First-principles data

We ran r2SCAN+U on BaNd2Mn2O7 [I4/mmm] and found that its position of the reflectivity dip is 560 nm and its reflectance at the dip minimum is 7 %.

We ran r2SCAN+rVV10 shifted to the HSE06 gap on ZrMo2O8 [C2/m] and found that its lowest photon energy with direct absorption coefficient α_dir ≥ 1 μm⁻¹ is 4.48 eV, its calculated absorption onset relative to the band gap is 0.19 eV, its lowest photon energy with direct absorption coefficient α_dir ≥ 10 μm⁻¹ is 4.77 eV, its direct optical absorption coefficient α at λ = 589 nm is 0.00 per μm and its ideal solar cell efficiency for a 0.5 μm thick absorber with direct absorption only is 0.0 %.

When Co on La's site in amorphous La2O3 (mean over sites) is calculated with HSE (remark: this method missed its lab check; a learned potential made the glass), the vertical charge transition level above the VBM, charge +1 to 0 is 1.91 eV, the +1 → 0 charge transition level below the conduction band bottom, atoms fixed in the relaxed structure of charge state +1 is 2.85 eV, the vertical charge transition level above the VBM, charge 0 to -1 is 3.12 eV, the 0 → -1 charge transition level below the conduction band bottom, atoms fixed in the relaxed structure of charge state 0 is 1.63 eV, the vertical charge transition level above the VBM, charge -1 to 0 is 0.59 eV and the -1 → 0 charge transition level below the conduction band bottom, atoms fixed in the relaxed structure of charge state -1 is 4.17 eV.

When YCuZn [C2/m] is calculated with r²SCAN, the cell parameter a is 9.705 Å, the b-axis length is 4.350 Å, the c-axis length is 6.938 Å, the ρ is 6.503 g/cc, the mean nearest-neighbour distance is 2.632 Å and the conventional unit cell angle β is 130.6 deg.

When Au2Ga3Al [P-4m2] is calculated with r²SCAN, the ε_2^inter(0.5 eV) is 52, the ε_2^inter(0.75 eV) is 33, the ε_2^inter(1 eV) is 25, the ε_2^inter(1.25 eV) is 19, the ε_2^inter(1.5 eV) is 12 and the ε_2^inter(2 eV) is 12.

We ran r²SCAN on WPt6In [P4/mmm] and found that its total DOS at the Fermi energy calculated with SOC is 0.57 per eV per atom.

When v_Al-C_N in wurtzite AlN is calculated with HSE (remark: C_N–v_Al(-4) may not be converged; C_N–v_Al can rearrange into a lower defect), the (3-/4-) charge transition level above the VBM is 4.71 eV and the (3-/4-) charge transition level below the CBM is 0.89 eV.

When KBO2 [R-3c] is calculated with r²SCAN, the ab-plane effective electron mass is 0.73 m₀ and the electron effective mass along the c axis is 0.41 m₀.

We ran r2SCAN+rVV10 on Nb2NiSe5 [Cmcm] and found that its mean net atomic charge of Ni from Bader analysis is 0.09 e, its mean net atomic charge of Nb from Bader analysis is 1.66 e and its mean net atomic charge of Se from Bader analysis is -0.68 e.

When RbCuMnBr6 [C2] is calculated with r2SCAN+U+rVV10 shifted to the HSE06 gap, the 589 nm refractive index along an indicatrix axis inclined at 26° to a is 1.59, the principal refractive index at 589 nm (axis inclined 33° to c) is 2.20 and the refractive index n at 3° from [010] (λ = 589 nm) is 2.38.

We ran r²SCAN on NaTlTiF6 [P312] and found that its shortest Ti–F distance is 1.88 Å, its shortest Na–F distance is 2.28 Å and its shortest Tl–F distance is 2.80 Å.

We ran r²SCAN on Ba4Sr9Ca2 [P-1] and found that its cohesive energy (E_coh) is 1.87 eV per atom and its ρ is 2.79 g/cc.

When TaTiSi [P4/nmm] is calculated with PBEsol+DMFT, the calculated E_gap is 0.00 eV.

We ran r2SCAN+U+rVV10 shifted to the HSE06 gap on MnGa2Br6Cl2 [C2/m] and found that its refractive index n_b at 589 nm is 1.86, its 589 nm refractive index along an indicatrix axis inclined at 25° to a is 1.87 and its principal refractive index at 589 nm (axis inclined 22° to c) is 1.93.

When Y4ZrTiZn6 [C2/m] is calculated with r²SCAN, the lowest zone-centre optic mode frequency (negative when imaginary) is 66.32 cm⁻¹.

When amorphous In7Se69Te24 is calculated with r2SCAN+rVV10 (remark: a learned potential made the glass), the mass density is 4.886 g/cc, the Young's modulus is 16.736 GPa, the CN_avg is 2.386, the average bond length d_avg is 2.566 Å and the E_form is -0.011 eV per atom.

We ran r2SCAN+rVV10 on Sr5Bi3F [I4/mcm] and found that its elastic shear modulus is 23.1 GPa, its Young's modulus is 56.7 GPa, its ν is 0.22, its ρ is 5.94 g/cc, its hydrostatic bulk modulus is 34.4 GPa and its A_U is 0.21.

When CaSnS2F [P4/nmm] is calculated with r2SCAN+SOC (remark: The undoped crystal's own electrons and holes change the coefficient by 10 μV/K or more up to 10²¹ per cm³ at 300 K, up to 10²¹ at 600 K and up to 10²¹ at 900 K, and the second set's often at heavier doping and lower temperature too. Those values, of which some even have their sign reversed, hang on the overlap, and on giving electrons and holes the same relaxation time. r2SCAN can close a real gap), the intrinsic thermopower at room temperature with a scattering rate proportional to the density of states is -1 μV K⁻¹ and the intrinsic thermopower at 600 K with a scattering rate proportional to the density of states is -1 μV K⁻¹.

We ran r2SCAN+rVV10 on melt-quenched amorphous LaAlOxNy (La:Al = 61:39, O:N = 51:49) (remark: a learned potential made the glass; this method failed its lab check; its conductivities tend to be low) and found that its Allen-Feldman thermal conductivity at 600 K is 0.822 W/m-K.

When the 119Sn Mössbauer parameters of InSn2GeTe4 [P2/m] is calculated with r2SCAN+rVV10, the mean IS (vs. CaSnO3 or SnO2) is 3.36 mm/s.

When a Hg_Ga center in In3GaTe4 [Cmmm] (1 in every 4 substituted) is calculated with GGA-PBEsol, the mean density of states in a window of roughly ±0.4 eV centred on E_F is 0.398 states/eV per atom.

When Rb2Ag2PuSe4 [C2/m] is calculated with r2SCAN+rVV10, the Bader volume averaged over Rb sites is 27.6 Å³, the Bader volume averaged over Ag sites is 20.2 Å³, the Bader volume averaged over Pu sites is 20.1 Å³ and the Bader volume averaged over Se sites is 33.4 Å³.

We ran r2SCAN shifted to the HSE06 gap on YAuOSe [P21] and found that its long-wavelength index of refraction is 2.44, its ε_∞ is 5.93, its n(589 nm) is 2.61, its long-wavelength birefringence is 0.011, its optical birefringence at 589 nm is 0.072 and its Abbe number V_d is 9.7.

We ran r2SCAN+rVV10 on Pb2GeTeSe2 [P3m1] and found that its ΔE_f is -0.43 eV per atom.

When RbV(SO4)2 [R-3] is calculated with HSE, the calculated minimum direct band gap is 3.48 eV.

When Ba7Sn3O2 [Cmmm] is calculated with r2SCAN, with independent particles, the extinction coefficient κ of the film at a wavelength of 193 nm is 1.20 and the n_film(193 nm) is 0.92.

We ran r2SCAN+SOC on electrons in AgCuHgSiS4 [I-4] (remark: The undoped crystal's own electrons and holes change the coefficient by 10 μV/K or more up to 10¹⁸ per cm³ at 900 K, and the second set's often at heavier doping and lower temperature too. Those values hang on the gap, and on giving electrons and holes the same relaxation time. r2SCAN usually makes a gap too narrow. HSE06 gives these bands a gap of 1.45 eV) and found that its Seebeck coefficient at 900 K and a carrier concentration of 1e+18 cm⁻³ is -282 μV K⁻¹, its Seebeck coefficient at 900 K and a carrier concentration of 1e+19 cm⁻³ is -258 μV K⁻¹ and its Seebeck coefficient at 900 K and a carrier concentration of 1e+20 cm⁻³ is -144 μV K⁻¹.

We ran r2SCAN+rVV10 on C8H9NO2S [P-1] and found that its B/G is 2.47, its longitudinal wave speed c_L is 4.22 km s⁻¹, its shear-wave speed c_s is 2.16 km s⁻¹, its mean sound velocity v_m is 2.42 km s⁻¹, its Debye characteristic temperature is 342 K and its minimum lattice thermal conductivity is 1.1 W/m-K.

We ran r²SCAN on monoclinic NaSbS2 [C2/c] and found that its single-axis rms displacement u_rms (Na, 298 K) is 0.157 Å, its single-axis rms displacement u_rms (Sb, 298 K) is 0.129 Å and its single-axis rms displacement u_rms (S, 298 K) is 0.131 Å.

When GaGe [P4/nmm] (on the lattice of SnGe) is calculated with HSE, the calculated E_gap is 0.00 eV.

When Sc2Ni12As7 [P-6] is calculated with r²SCAN, the ρλ along the worst axis is 57.7 ×10⁻¹⁶ Ω m².

We ran r2SCAN+rVV10 on Pd3PtIn2Te6 [P-3m1] and found that its N(E_F) is 0.32 per eV per atom.